Task: estimate the r2SCAN+rVV10 result for CaPd$_4$Bi$_{12}$ (space group Im$\bar{3}$).
Answer: E above hull 33 meV atom⁻¹, atomisation energy per atom 3.21 eV per atom, N(E$_F$) 0.50 per eV per atom, unrenormalized Sommerfeld coefficient γ$_0$ 20.2 mJ/(mol K²), density ρ 10.24 g/cm3 and ΔE$_f$ with SOC -0.199 eV per atom

Q: What does r²SCAN give for RhPd$_4$In$_5$ (space group P4/mmm)?
A: The E above hull is 13 meV atom⁻¹, the atomisation energy per atom is 3.93 eV per atom, the N(E$_F$) is 0.39 per eV per atom, the unrenormalized Sommerfeld coefficient γ$_0$ is 9.1 mJ/(mol K²) and the density ρ is 10.63 g/cm3.